First-principles data

Formula  Symmetry  Functional  Full-matrix-element electron mobility [cm2/V·s]
HgCd2S3 (mercury cadmium sulfide)  Imm2  full matrix elements in PBEsol, on HSE06's bands  620